ordered Mg0.5Cd0.25Zn0.25Se in Cm, No. 8 was studied in PBEsol, where its hole mass (harmonic mean over directions) equals 0.429 m_e, its shear modulus (Hill average) equals 16.76 GPa, its Young's modulus (Hill average) equals 45.39 GPa, its highest zone-centre vibration of the computed cell equals 294.2 cm⁻¹, its energy of mixing from Cd3ZnSe4 and Mg3ZnSe4 in the Cm structure equals 1.846 meV/atom and its Poisson's ratio (Hill average) equals 0.354.
Within r2SCAN, AuPSb2 in Pmm2, No. 25 is found to have an electrons per atom (filled shells, P 3p) of 3.6 and a band centre from the Fermi level (filled shells, P 3p) of -3.68 eV.
CaIr2PbSi in I4mm, No. 107 was studied in HSE12s, where its lowest optical phonon at the zone centre (negative if imaginary) equals 103.3 cm⁻¹.
MoCoPt2 in C2/m was studied in r2SCAN, where its theoretical band gap equals 0.00 eV.
NiPt2 in Cmcm, No. 63 was studied in PBEsol, where its density of states within about 0.2 eV of the Fermi level equals 1.483 states/eV per atom, its spin polarisation near the Fermi level equals -45.20 %, its shear modulus (Hill average) equals 96.16 GPa, its Young's modulus (Hill average) equals 257.0 GPa, its largest spin moment on one atom equals 0.757 μB and its Poisson's ratio (Hill average) equals 0.337.
Al in place of Ge or Si at the interface of PtSi(110) on Si0.5Ge0.5(111) (0.63×10¹⁴ per cm²) was studied in r2SCAN (remark: the Fermi level reaches a band edge; an idealized interface; this method failed its lab check), where its shift of the electron barrier (doped less clean) equals -0.01 eV.
Within HSE06, CdF7RbZr in Cmcm, No. 63 is found to have an electronic permittivity of 2.17, a refractive index of 1.47, a birefringence of 0.018, a reflectance below the gap of 0.037 and an electronic polarisability of 10.8 Å³ per formula unit.
The (10-10) facet of hcp Tc (Tc termination above Tc) was studied in r2SCAN, where its outer atoms move out from slab middle (Tc) equals -0.11 Å.
Within r2SCAN shifted to the HSE06 gap, Ca2Hf3O8 in C2/m is found to have a refractive index at long wavelengths of 1.88, an electronic permittivity of 3.54, a refractive index at 589 nm of 1.91, a birefringence at long wavelengths of 0.082, a birefringence at 589 nm of 0.087 and a Abbe number of 47.
B2Fe4Nb in Cmmm, No. 65 was studied in r2SCAN, where its quadrupole coupling size (B) equals 0.494 MHz and its highest NQR line (B) equals 0.247 MHz.
Br2IInMn in P21/m, No. 11 was studied in r2SCAN+U+rVV10, where its electron mass within layers equals 0.76 m_e, its electron density of states mass equals 2.1 m_e, its effective density of conduction states at 300 K equals 7.5e+19 per cm³, its distance to the next conduction band of its spin equals 0.00 eV, its hole mass equals 1.4 m_e and its hole mass within layers equals 1.0 m_e.
B4Ir2Rh3Sr2 in Fmmm, No. 69 was studied in r2SCAN, where its states at Fermi level with spin-orbit coupling equals 0.34 per eV per atom.